| formula | space group | case | method | result |
|---|---|---|---|---|
| AuSn4Te2Se | P2/m | - | r2SCAN+rVV10 | imaginary part of the interband dielectric function at 0.5 eV 67; imaginary part of the interband dielectric function at 0.75 eV 47; imaginary part of the interband dielectric function at 1 eV 47; imaginary part of the interband dielectric function at 1.25 eV 43; imaginary part of the interband dielectric function at 1.5 eV 37; imaginary part of the interband dielectric function at 2 eV 30 |
| CB4Cl6O | R3m | at 1 GPa | rVV10 | lowest optical phonon frequency at Γ (imaginary shown as negative) 36.10 cm-1 |
| Na6Ca3P4S16 | R3m | - | DFT-r2SCAN | hole eff. mass (ab plane) 13 mₑ; effective mass of holes in the c direction 0.62 mₑ |
| Sr2IrZn3Ge4 | P-4m2 | - | DFT-r2SCAN | volume-normalised absorption cross-section of a small spherical particle in water over 400–700 nm 20 μm²/μm³; volume-normalised absorption cross-section of a small spherical particle in water over 700–1350 nm 5.7 μm²/μm³ |
| Al4CO4 (010) [Cmc2_1] deposited on HfSiO4 (110) [I4_1/amd] | - | - | r2SCAN+rVV10 | interface separation energy 1.26 J m⁻²; shortest film–substrate distance 1.86 Å; interfacial dipole energy -0.778 eV |
| HfSnO4 | Cmmm | under biaxial strain of -2.25% in the (100) plane, other dimensions fixed | DFT-r2SCAN | calculated E_gap 3.37 eV |
| C8H7BrN2 | P2_1/c | - | r2SCAN+rVV10 shifted to the HSE06 gap | index of refraction at 8° to the a-axis for a wavelength of 589 nm 1.71; refractive index at 589 nm for light polarized nearly perpendicular to the ab plane 1.92; refractive index n along [010] at λ = 589 nm 2.11 |
| Hf2GeTe2 | R-3m | - | r2SCAN+D4 | interlayer sliding barrier 2.99 meV/Å^2; sliding barrier ΔE_slide (larger value if there are two inequivalent gaps) 2.99 meV/Å^2 |